formula, space group, functional, "unit cell volume (hexagonal axes, 27 atoms) [Å³]", volume per atom [Å³]
InAlSn3N4, "R3m, #160", r2SCAN+rVV10, 425.0, 15.74